Calculated properties

We ran DFT-r2SCAN on Cu2Au5Zn (I4/mmm, tetragonal) and found that its energy above the ground-state hull is 37 meV per atom, its cohesive energy of the solid is 3.36 eV per atom, its DOS(EF) is 0.29 per eV per atom, its γ_bare is 5.44 mJ/(mol K²), its density is 15.56 g/cc and its formation energy E_f calculated with spin–orbit coupling (SOC) is -0.076 eV per atom.